SrZr(PO4)2 (P-1), Sr-site vacancy by r²SCAN with HSE06 band edges => zero-phonon energy for electron capture at a centre of charge -1 3.91 eV, E_rel (e⁻ capture at q = -1) 1.46 eV, average phonon energy ⟨ħω⟩ for electron trapping at a defect of charge -1 89 meV, lower-bound Huang-Rhys factor for capture of an electron by the defect with charge -1 16.4, classical activation energy for non-radiative electron capture by a centre of charge -1 1.02 eV, emission peak energy for radiative electron capture in charge state -1 2.45 eV
ullmannite-type IrSbS, (201) surface plane by r2SCAN => surface formation energy 1.52 J/m^2
Ga6AlP6As (R3m), neutral Ga-site vacancy (site 4 of 6), 42-atom host supercell, chemical potentials taken from the elemental phases by SevenNet-0 (machine-learned potential) => E_form 2.12 eV
beta-ThCl4, substitutional Ta on the Th site by HSE06 => charge-state transition level (1+/0) referenced to the VBM 2.54 eV, charge-state transition level (1+/0) under the CBM 2.78 eV, charge-state transition level (0/1-) referenced to the VBM 3.61 eV, charge-state transition level (0/1-) under the CBM 1.70 eV
Cs2LiNbSe4 (Fddd) by r²SCAN+rVV10 => electron occupation of the 5p subshell per cesium atom 6.0, centre of gravity of the occupied Cs 5p states with respect to the top of the valence band -7.67 eV, electron occupation of the 4d subshell per niobium atom 4.0, electron occupation of the 4p subshell per selenium atom 4.8, centre of gravity of the occupied Se 4p states with respect to the top of the valence band -1.42 eV
CoCr2Se3S (Cm), at 300 K by r2SCAN => median free path ℓ of the phonons that carry heat 24 nm, median vg of heat-carrying phonons 2.7 km/s, median lifetime of the phonons responsible for heat conduction 8.4 ps
VFe4Co (P4/mmm) by r2SCAN (remark: metallic, and in good metals electrons carry most of the heat) => K/G 1.74, speed of longitudinal sound waves 6.14 km/s, S-wave velocity VS 3.50 km/s, average speed of sound 3.89 km/s, Debye temperature (ΘD) 508 K, glass limit of κ_lat 1.4 W/m-K
Zn2SiO4-III, (310) surface plane by r²SCAN+rVV10 => surface formation energy 1.06 J/m^2